Computed values

- In2Ga5PAs6 [Cm], Ge substituting for As (site 1 of 6), 1 in 18: r²SCAN (remark: doubtful) substitution energy 1.32 eV
- Au₃GeSb [No. 12]: r²SCAN nearest neighbours (Au–Ge) 2.53 Å, nearest neighbours (Au–Au) 2.78 Å, nearest neighbours (Au–Sb) 2.79 Å
- AgCuGeF₆ [No. 163]: r²SCAN energy of formation -1.98 eV per atom
- SrCu2Al2 [P4/nmm]: r²SCAN resistivity times mean free path along worst axis 20.7 ×10⁻¹⁶ Ω m²
- MgZrO₃ [No. 148]: HSE calculated least direct gap 6.25 eV
- Sr2Au2BiP [P-6m2]: r2SCAN+rVV10 reflectance (450 nm) 46 %, reflectance (550 nm) 49 %, reflectance (633 nm) 46 %, reflectance (650 nm) 46 %
- Ti₂FeCoSb₂(112̄0) slab [No. 160]: r²SCAN work function 4.24 eV
- Ge₈Te₇Se [No. 160]: r2SCAN+rVV10 rms displacement along one axis at 298 K (Ge) 0.118 Å, rms displacement along one axis at 298 K (Te) 0.103 Å, rms displacement along one axis at 298 K (Se) 0.116 Å
- bcc tantalum (100)/tetragonal tin monoxide (001): r2SCAN+rVV10 with HSE06 band edges (remark: this method failed a lab check: a barrier's change between two metals on one substrate) electron barrier 0.283 eV, hole barrier -0.0409 eV
- Sn₅TeS₄ [No. 12]: r2SCAN with spin–orbit coupling (remark: The undoped crystal's own electrons and holes change the coefficient by 10 μV/K or more up to 10¹⁹ per cm³ at 300 K, up to 10¹⁹ at 600 K and up to 10²⁰ at 900 K, and the second set's often at heavier doping and lower temperature too. Those values hang on the gap, and on giving electrons and holes the same relaxation time. r2SCAN can close a real gap. HSE06 gives these bands no gap) undoped Seebeck coefficient with scattering by density of states (300 K) 44 μV/K, undoped Seebeck coefficient with scattering by density of states (600 K) 39 μV/K, undoped Seebeck coefficient with scattering by density of states (900 K) 44 μV/K
- ScSnF7 [P21/c]: r²SCAN rms displacement along one axis at 298 K (Sc) 0.074 Å, rms displacement along one axis at 298 K (Sn) 0.069 Å, rms displacement along one axis at 298 K (F) 0.113 Å
- Fe₅CuAl₆ [No. 65]: r²SCAN volume 12.8 Å³ per atom
- Ho₃Ru₂Ge₃(0 1 0) slab [No. 63], terminated by 2 Ho, with 2 Ge beneath: r²SCAN surface energy 1.07 J/m²
- Co₃MoN₄ [No. 121]: r²SCAN energy of formation -0.10 eV per atom
- cubic cobalt aluminate (111)/monoclinic niobium pentoxide (100): r2SCAN+rVV10 work of separation 1.62 J/m², shortest distance across 1.83 Å, interface dipole 0.781 eV
- Si₂N₂O [No. 36], boron substituting for silicon (B_Si): HSE transition level above valence band (+1/0) 0.27 eV, transition level below conduction band (+1/0) 6.33 eV, transition level above valence band (0/-1) 1.09 eV, transition level below conduction band (0/-1) 5.52 eV